- orthorhombic Au₂O(SeO₃)₂ (Pba2): r2SCAN+rVV10 and r2SCAN electron–LO-phonon coupling constant αe 0.848, polaron binding energy E_pol (electron) 60 meV, electron effective mass including polaronic renormalisation 1.2 m_0, ⟨ħω_LO⟩ 71 meV
- orthorhombic Ca₄NF₅ (Immm): DFT (r2SCAN) electron–LO-phonon coupling constant αe 2.94, polaron binding energy E_pol (electron) 176 meV, electron effective mass including polaronic renormalisation 1.0 m_0, valence-band Fröhlich constant 7.27, ⟨ħω_LO⟩ 58 meV
- bixbyite Al₂O₃: DFT (r2SCAN) electron–LO-phonon coupling constant αe 1.63, polaron binding energy E_pol (electron) 174 meV, electron effective mass including polaronic renormalisation 0.54 m_0, ⟨ħω_LO⟩ 104 meV
- spinel Sn₃N₄: DFT (r2SCAN) electron–LO-phonon coupling constant αe 0.333, polaron binding energy E_pol (electron) 27 meV, electron effective mass including polaronic renormalisation 0.13 m_0, ⟨ħω_LO⟩ 80 meV
- monoclinic CdZnTe₂ (Cm): r2SCAN+rVV10 and r2SCAN electron–LO-phonon coupling constant αe 0.284, polaron binding energy E_pol (electron) 6.4 meV, electron effective mass including polaronic renormalisation 0.11 m_0, valence-band Fröhlich constant 0.604, hole-polaron binding energy Eb 14 meV, ⟨ħω_LO⟩ 22 meV
- cubic CeO₂: DFT (r2SCAN) electron–LO-phonon coupling constant αe 3.67, polaron binding energy E_pol (electron) 260 meV, valence-band Fröhlich constant 1.89, hole-polaron binding energy Eb 130 meV, hole polaron effective mass 2.1 m_0, ⟨ħω_LO⟩ 67 meV
- rhombohedral NaBa₃BiO₆ (R-3c): DFT (r2SCAN) electron–LO-phonon coupling constant αe 2.45, polaron binding energy E_pol (electron) 124 meV, electron effective mass including polaronic renormalisation 0.96 m_0, valence-band Fröhlich constant 5.00, hole-polaron binding energy Eb 265 meV
- orthorhombic SrCuScSeS₂ (Cmcm): DFT (r2SCAN) electron–LO-phonon coupling constant αe 1.90, polaron binding energy E_pol (electron) 60 meV, electron effective mass including polaronic renormalisation 1.3 m_0, valence-band Fröhlich constant 1.71, hole-polaron binding energy Eb 54 meV, hole polaron effective mass 0.95 m_0